Computed values

1T-HfS<sub>2</sub>, carriers: electrons / PBEsol, with HSE06's band energies (remark: not converged) / electron mobility μ<sub>e</sub> along the most favorable axis, from full electron–phonon matrix elements 51 cm²/(V s) / electron mobility μ<sub>e</sub> parallel to the basal plane 51 cm²/(V s)